Calculated properties

HSE06 predicts that tetragonal Ge2 Ni7 Si1 (space group I4/mmm, No. 139) has a theoretical energy band gap of 0.00 eV. r2SCAN gives tetragonal MgRhPt6 intermetallic (space group P4/mmm, No. 123) a μ_Rh of 0.99 μB. r2SCAN+rVV10 predicts that rhombohedral H1 Se1 Te1 V1 (space group R3m, No. 160) has an energy above the convex hull of 113 meV per atom, an E_coh per atom of 3.57 eV per atom, a density ρ of 6.36 g cm⁻³ and a formation energy with SOC of -0.450 eV per atom. optB88-vdW predicts that neutral antisite In on the Au sublattice (next to 4 Ag and 4 In) in trigonal Au3Ag2In4 intermetallic (space group P3m1, No. 156) (36-atom cell, from the pure elements) (remark: doubtful: it includes the strain energy of another functional's geometry) has an E_form of 0.66 eV. r2SCAN predicts that Ti2CuZn8 (space group C2/m) has a free-carrier plasma frequency of 3.61 eV, a root-mean-square Fermi velocity of 4.57 ×10⁵ m/s, a product of resistivity and mean free path of 18.7 ×10⁻¹⁶ Ω m², a smallest intraband plasma frequency of 2.95 eV, a Drude plasma energy (maximum over directions) of 4.45 eV and a resistivity × MFP along the best axis of 12.2 ×10⁻¹⁶ Ω m². r2SCAN gives orthorhombic Ni8 P2 Si1 (space group Immm, No. 71) a shear modulus G of 78 GPa and an elastic modulus (E) of 208 GPa. SevenNet-l3i5 (machine-learned potential) predicts that cubic MoP2 (molybdenum diphosphide) (space group Pa-3, No. 205) has a volume per atom of 17.6 Å³ per atom. r2SCAN predicts that Ni2AuAl (space group P4/mmm) has a 3d-projected local density of states at the Fermi level per eV per nickel atom of 0.64, a 5d-projected local density of states at the Fermi level per eV per gold atom of 0.10 and a 3p-projected local density of states at the Fermi level per eV per aluminum atom of 0.30. r2SCAN+rVV10 gives trigonal BaSr2Bi2 intermetallic (space group P-3m1, No. 164) (at 300 K) a phononic part of the thermal conductivity for heat flow along the crystallographic a axis of 1.4 W/m·K, a LTC along the b-axis of 1.4 W/m·K and a κ_L along c of 1.7 W/m·K. r2SCAN predicts that the O 1s core level of monoclinic ordered Mg0.125Zn0.875O (space group Cm, No. 8) (reference: IrO2, in space group 136) has a VBM-referenced binding energy (BE) of 528.90 eV, a binding energy shift ΔE_B of -1.10 eV, an initial-state contribution to the core-level shift of -2.67 eV and a BE shift due to core-hole screening of 1.57 eV. r2SCAN gives tetragonal Be1 N4 Si2 Zn1 (space group I-4, No. 82) (at 300 K) a cubic anharmonicity of the forces at classical thermal amplitudes as a percentage of the harmonic term of 11, a percentage contribution of four-phonon processes to the scattering of heat-carrying phonons of 2 and a coherences' conductivity κ_C as a percentage of total lattice thermal conductivity of 0.00. HSE06+SOC predicts that conduction electrons in orthorhombic Bi4 O4 Se3 (space group Amm2, No. 38) has a thermopower S with 1e+18 carriers/cm³ at 900 K of -48 uV/K, a thermopower S with 1e+19 carriers/cm³ at 900 K of -399 uV/K, a thermopower S with 1e+20 carriers/cm³ at 900 K of -245 uV/K and a thermopower S with 1e+21 carriers/cm³ at 900 K of -92 uV/K. r2SCAN gives the (0001) surface of Ba7Al10 (space group R-3m) (ending in Ba over Al) an outward displacement of the outermost Ba atoms relative to the slab centre of -0.10 Å. WC gives YAg2Zn2 (space group I4/mmm) (+1.2% biaxial strain in the (110) plane) a theoretical energy band gap of 0.00 eV. HSE06 predicts that monoclinic barium thallium phosphide Ba3Tl2P4 (space group C2/c, No. 15) has a theoretical minimum direct band gap of 1.283 eV. r2SCAN predicts that orthorhombic scandium chromium iridium antimonide ScCrIr2Sb2 (space group Pmn21, No. 31) has a volume per atom of 19.8 Å³ per atom. r2SCAN+rVV10 with HSE06 band edges predicts that Cd (0001) [P63/mmc] on AlN (0001)A [P63mc], lattice match 3 (remark: this method failed a lab check: a barrier's change between two metals on one substrate) has a Schottky barrier to the conduction band of 2.99 eV and a Schottky barrier to the valence band of 2.65 eV. HSE06 gives Co at the Mg position in zinc-blende magnesium selenide (space group F-43m, No. 216) an E(0/1−) - E_VBM of 3.42 eV and an E_CBM - E(0/1−) of 0.24 eV. HSE06 gives cubic cerium actinium chromium oxide CeAc2CrO6 (space group Fm-3m, No. 225) a theoretical energy band gap of 0.96 eV. r2SCAN+rVV10 predicts that Sr2Ru3O10 (100) [C2/m] deposited on SrBi2Ta2O9 (110) [Cmc21] (remark: this method failed a lab check: work of separation) has an interface separation energy of 1.14 J m⁻². r2SCAN with HSE06 band edges predicts that the H interstitial in cubic ordered Ge0.125Si0.875 (space group P-43m, No. 215) (in the growth that favours it most) has an E_form at the VBM (q = +1) of 1.57 eV, an E_form at the VBM (q = 0) of 2.37 eV and an E_form at the VBM (q = -1) of 2.92 eV. r2SCAN predicts that orthorhombic ytterbium copper silicide Yb3Cu4Si4 (space group Immm, No. 71) has a minimum Si–Si interatomic distance of 2.38 Å, a shortest Cu–Si distance of 2.44 Å and a shortest Yb–Si distance of 2.92 Å. PBEsol gives CrSnO2 (space group P63/mmc) (+1.5% biaxial strain in the (11-20) plane) a lowest optical-branch frequency at the BZ center (negative for an imaginary mode) of 38.99 cm⁻¹. r2SCAN+rVV10 with HSE06 band edges gives KPrO2 (0001) [R-3m]/CaSO4 (100) [Cmcm] (remark: 4f levels left out) a valence-band edge of KPrO2 above that of CaSO4 of 6.42 eV and a conduction-band edge of KPrO2 above that of CaSO4 of 3.22 eV.